{"compound": "SmBiO4 (samarium bismuth oxide)", "space_group": "C2/c, no. 15", "method": "DFT-r2SCAN", "remark": "4f levels left out", "calculated direct band gap [eV]": 1.36, "bandgap calculated with spin–orbit coupling (SOC) [eV]": 1.27, "calculated lowest direct energy gap with spin–orbit effects [eV]": 1.38}